Simulation summary

CrRuO4 [I41md] was studied in r2SCAN+U, where its unit-cell volume equals 246.2 Å³, its number of formula units Z equals 4 and its volume per atom equals 10.26 Å³.